First-principles data

With r2SCAN, we obtain for cubic NbPdZn2 (Fm-3m, cubic) (wavelength: 633, thickness: 10) a plasma energy (minimum over polarisation directions) of 3.53 eV, an optical reflectivity at a wavelength of 633 nm of 53 %, a plasmonic figure of merit −ε′/ε″ at 633 nm of 0.00, a CIE L* of 78, an a* of -3 and a color coordinate b* of 10.

With a learned potential, on a structure that the potential relaxed and DFT didn't, we obtain for monoclinic barium yttrium oxide (BaY2O4) (P2/m, monoclinic) a volume of the MLFF-optimized structure without DFT optimization of 18.05 A^3/atom, a MLIP formation energy (MLIP-relaxed structure, no DFT relaxation) of -3.550 eV per atom and an energy relative to competing phases from a machine-learning potential, on a geometry optimized with the potential but not with DFT of 159 meV atom⁻¹.

Calculations on trigonal SrRh3O6 (P-31m, trigonal) with r2SCAN yield an E_f of -1.38 eV per atom.

With r2SCAN, we obtain for orthorhombic TbRu2CP (Cmcm, orthorhombic) (remark: 4f levels left out) a theoretical band gap Eg of 0.00 eV.